Calculated properties

We ran r²SCAN+rVV10 shifted to the HSE06 gap on Na5NpTe4 (Immm) and found that its static index of refraction (electronic only) is 2.21, its high-frequency dielectric constant is 4.90, its n(589 nm) is 2.41, its Δn (long-wavelength limit) is 0.120, its birefringence at 589 nm is 0.227 and its threshold energy for direct absorption of 1 per micrometer is 2.60 eV.

When κ-Na<sub>2</sub>Si<sub>2</sub>O<sub>5</sub> is calculated with r²SCAN, the calculated energy band gap is 5.27 eV.

We ran HSE06 + SOC on electrons in BaSrAg2S2F2 (P4mm) and found that its 300 K Seebeck coefficient when doped to 1e+18 carriers per cubic centimeter is -372 uV/K, its 300 K Seebeck coefficient when doped to 1e+19 carriers per cubic centimeter is -185 uV/K and its 300 K Seebeck coefficient when doped to 1e+20 carriers per cubic centimeter is -56 uV/K.

We ran r²SCAN+rVV10 on UCa<sub>2</sub>Na<sub>3</sub>Te<sub>6</sub> (C2/m) and found that its energy offset ΔE to the next same-spin valence band is 0.00 eV.

We ran r²SCAN on CuGa2Se4 (I-42m) and found that its copper electric field gradient (V<sub>zz</sub>) is 0.72 ×10²¹ V/m², its asymmetry parameter η of the Cu EFG tensor is 0.00, its absolute value of the nuclear quadrupole coupling constant of copper is 3.82 MHz, its highest NQR transition frequency for Cu is 1.91 MHz, its gallium electric field gradient (V<sub>zz</sub>) is -0.72 ×10²¹ V/m² and its asymmetry parameter η of the Ga EFG tensor is 0.00.

We ran r²SCAN + SOC on electrons in ThCr2B6 (Immm) (remark: The undoped crystal's own electrons and holes change the coefficient by 10 μV/K or more up to 10²¹ per cm³ at 300 K, up to 10²¹ at 600 K and up to 10²¹ at 900 K, and the second set's often at heavier doping and lower temperature too. Those values, of which some even have their sign reversed, hang on the overlap, and on giving electrons and holes the same relaxation time. r2SCAN can close a real gap) and found that its 600 K Seebeck coefficient when doped to 1e+18 carriers per cubic centimeter is 15 uV/K, its 600 K Seebeck coefficient when doped to 1e+19 carriers per cubic centimeter is 15 uV/K, its 600 K Seebeck coefficient when doped to 1e+20 carriers per cubic centimeter is 15 uV/K and its 600 K Seebeck coefficient when doped to 1e+21 carriers per cubic centimeter is 11 uV/K.

When Au<sub>3</sub>NiHf<sub>2</sub> (P4mm) is calculated with r²SCAN, the ħω_p is 3.50 eV, the √⟨v_F²⟩ is 6.10 ×10⁵ m/s, the electrical resistivity times electron MFP is 25.0 ×10⁻¹⁶ Ω m², the lowest Drude plasma frequency is 1.18 eV, the maximum plasma frequency is 4.20 eV and the resistivity × MFP along the best axis is 17.4 ×10⁻¹⁶ Ω m².

We ran r²SCAN on Pd<sub>6</sub>RhTa<sub>2</sub> (C2/m) and found that its orbital-resolved DOS at E<sub>F</sub> for Ta 5d (eV⁻¹ per Ta atom) is 0.69, its orbital-resolved DOS at E<sub>F</sub> for Rh 4d (eV⁻¹ per Rh atom) is 0.47 and its orbital-resolved DOS at E<sub>F</sub> for Pd 4d (eV⁻¹ per Pd atom) is 0.28.

When MnSrTeO<sub>6</sub> (P312) is calculated with r²SCAN+U, the convex hull distance ΔE<sub>hull</sub> is 0.0 meV atom⁻¹, the mass density is 5.01 g/cm3 and the ΔE<sub>f</sub> with SOC is -2.050 eV/atom.

When V<sub>2</sub>Mg<sub>3</sub>O<sub>8</sub> (Cmce) (+2.4% uniaxial strain along [001]) is calculated with PET-MAD-S 1.6 (machine-learned potential), the V/N is 11.2 Å^3/atom.

When double perovskite IrMgGd<sub>2</sub>O<sub>6</sub> is calculated with r²SCAN, the energy separation between the spin-up and spin-down valence band maxima is 0.14 eV and the CBM offset between the two spin channels is 2.73 eV.

When ZnAg<sub>2</sub>BaF<sub>6</sub> (P2<sub>1</sub>/c) is calculated with r²SCAN, the density-of-states mass of conduction electrons is 0.50 m_e, the conduction-band effective DOS at 300 K is 8.8e+18 cm^-3, the energy of the next conduction band above the lowest one is 2.03 eV, the hole eff. mass is 7.7 m_e, the density-of-states mass m<sub>d</sub>* for holes is 8.7 m_e and the effective DOS N<sub>v</sub> (T = 300 K) is 6.4e+20 cm^-3.